[r²SCAN] stannite Cu2ZnGeS4 in I-42m: bulk modulus B_0 = 83 GPa
[r2SCAN+rVV10] OsClF3 in P-1: chlorine electric field gradient (V_zz) = 19.1 ×10²¹ V/m², η of the EFG at Cl = 0.34, absolute value of eQV_zz/h at the chlorine nucleus = 37.7 MHz, highest NQR transition frequency for Cl = 19.2 MHz
[r2SCAN+U+rVV10] CuPt3O8 in R-3m: Cu-site μ_spin magnitude (incl. SOC) = 0.86 Bohr magnetons
[RPA@r2SCAN] NbZr2SiC4 in P3m1: formation enthalpy = -0.05 eV per atom
[r2SCAN with HSE06 band edges] Ca5ZnO6 in C2/m, nickel at the zinc position (NiZn): zero-phonon line for electron capture in charge state +1 = 3.93 eV, relaxation energy for electron capture in charge state +1 = 1.56 eV, avg. phonon energy (e⁻ capture at q = +1) = 53 meV, Huang–Rhys factor (lower bound) for electron capture in the +1 charge state = 29.3, classical activation energy for non-radiative electron capture by a centre of charge +1 = 0.90 eV, luminescence band maximum for radiative capture of an electron by the defect with charge +1 = 2.37 eV
[r²SCAN] CaZrCo4P4 in P4/mmm: bulk modulus B_0 = 148 GPa
[r²SCAN] HfRhGa in P-62m: average net Bader charge per Hf atom = 1.66 e, average net Bader charge per Rh atom = -1.52 e, average net Bader charge per Ga atom = -0.14 e
[r²SCAN] K2Cu3US5 in Cmcm, T/K = 300 (remark: metallic, and in good metals electrons carry most of the heat; the lattice part leaves out scattering by electrons, so may be too high): lattice thermal conductivity κ_L = 1.4 W m-1 K-1, isotope-pure lattice thermal conductivity (LTC) = 1.5 W m-1 K-1, phonon thermal conductivity for a grain size of 100 nm = 1.2 W m-1 K-1, lattice heat diffusivity = 0.82 mm²/s, constant-volume volumetric heat capacity ρc_v = 1.77 MJ/(m³ K), anharmonic linewidth/frequency (heat-capacity-weighted, %) = 3.5
[r²SCAN] LaY2Ni3In3 in Amm2: 450 nm reflectance = 49 %, 550 nm reflectance = 54 %, 633 nm reflectance = 56 %, 650 nm reflectance = 56 %
[HSE06] MgSiPSb in I2_12_12_1, constrained to the MgSiPAs lattice (remark: without LO-TO splitting): highest-frequency Γ mode without LO–TO splitting = 524 1/cm
[r2SCAN+rVV10] Sb4Si3O12 in I-43d: theoretical density = 4.75 g/cc, signed distance to the hull of all other phases (positive above) = 6 meV per atom, cohesive energy of the solid = 5.36 eV per atom
[r2SCAN+rVV10 shifted to the HSE06 gap] Ca4PSe2Br in P2/m: calculated absorption onset energy minus bandgap = 0.23 eV, energy at which direct absorption first reaches 10 per micrometre = 3.13 eV, optical absorption coefficient for vertical transitions at a wavelength of 589 nm = 1.6 per μm, maximum theoretical PV efficiency for a 0.5-micrometer-thick absorber (direct absorption only) = 21.9 %
[r2SCAN+rVV10] C6H9BrN2O6P2 in P-1: elastic tensor component C44 = 23.7 GPa, elastic tensor component C55 = 5.0 GPa, elastic tensor component C66 = 7.8 GPa, elastic tensor component C14 = 1.7 GPa, elastic tensor component C15 = 1.1 GPa, elastic tensor component C16 = -3.8 GPa
[r²SCAN] Sr2Pt4Ga3Sb in P-4m2: density of states at the Fermi energy = 0.36 per eV per atom
[r2SCAN0] C7H4BrNO in P21: calculated direct gap E_g,dir = 4.476 eV
[r²SCAN] Ba5Pt2Sn in I4/mcm: Fermi-level density of states g(E_F) in the presence of SOC = 0.83 per eV per atom
[r2SCAN with HSE06 band edges] Nb3Sb2Te5 in I-43m, interstitial hydrogen (H_i), growth conditions giving the lowest defect formation energy: defect formation energy of the +1 charge state for E_F at the valence band edge = 0.87 eV, defect formation energy of the 0 charge state for E_F at the valence band edge = 1.97 eV
[r²SCAN] La2Te4O11 in C2/c, T/K = 300: lattice thermal conductivity κ_L = 1.6 W m-1 K-1, isotope-pure lattice thermal conductivity (LTC) = 1.6 W m-1 K-1, phonon thermal conductivity for a grain size of 100 nm = 1.3 W m-1 K-1, lattice heat diffusivity = 0.75 mm²/s, constant-volume volumetric heat capacity ρc_v = 2.07 MJ/(m³ K), anharmonic linewidth/frequency (heat-capacity-weighted, %) = 3.3
[r²SCAN] SrLaAg3 in Cmcm: ρλ along the worst axis = 38.8 ×10⁻¹⁶ Ω m², transport spin polarization P_t = -2 %
[r²SCAN] La3AuC in C2/m: elastic tensor component C46 = 3.7 GPa
[r²SCAN] Ca5Ge2Bi in I4/mcm: mean Bader basin volume V_Bader of Ca = 16.6 Å3, mean Bader basin volume V_Bader of Ge = 40.2 Å3, mean Bader basin volume V_Bader of Bi = 59.3 Å3
[r²SCAN] Sc8PSe3S3 in R-3m: phosphorus electric field gradient (V_zz) = -0.24 ×10²¹ V/m², η of the EFG at P = 0.00, selenium electric field gradient (V_zz) = -2.60 ×10²¹ V/m², η of the EFG at Se = 0.36, sulfur electric field gradient (V_zz) = 0.54 ×10²¹ V/m², η of the EFG at S = 0.25
[r2SCAN+U] NaLiTi2O4 in P1: average electron effective mass = 1.50 m₀
[r²SCAN] Y3O2(SeO3)2Cl in Pnma, T/K = 600: median MFP of heat-carrying phonons = 6.6 nm, median group velocity v_g of the heat carriers = 2.2 km/s, median heat-carrier lifetime = 2.9 ps
[r²SCAN] Ge3N4(100) slab in I-43d, half a plane of N termination above 2 Ge, from the bulk band edges: surface electron affinity (EA) = 4.11 eV
[r2SCAN+rVV10] Cs2Ba2US6 in C2/m, at 300 K: median MFP of heat-carrying phonons = 13 nm, median group velocity v_g of the heat carriers = 1.5 km/s, median heat-carrier lifetime = 8.3 ps
[r2SCAN shifted to the HSE06 gap + SOC] Li2PbI4 in C2/m: refractive index (589 nm, 5° from c) = 2.41, refractive index at 589 nm nearly normal to the bc plane = 2.57, refractive index n along [010] at λ = 589 nm = 2.59
[HSE06] cubic Ge(110)/tetragonal ZnGeAs2(110) interface (remark: not checked against measurements): valence band step from the substrate to the film = 0.49 eV, conduction band step from the substrate to the film = 0.16 eV
[r²SCAN] Sc3AgZn3Si2 in P-62m: density of states within about 0.2 eV of the Fermi energy = 0.235 states/eV per atom
[r²SCAN] Au4Al in P213: aluminum electric field gradient (V_zz) = 0.17 ×10²¹ V/m², η of the EFG at Al = 0.00, absolute value of eQV_zz/h at the aluminum nucleus = 0.615 MHz, highest NQR transition frequency for Al = 0.185 MHz
[PBEsol] AlBAs2 in P-4m2, +0.75% biaxial strain in the (001) plane: elastic strain energy = 1.070 meV per atom, mean biaxial stress (tension positive) = 1.265 GPa
[HSE06] Rb2YGaBr6 in P21/c: calculated direct band gap = 4.06 eV, calculated band gap including spin-orbit coupling = 3.96 eV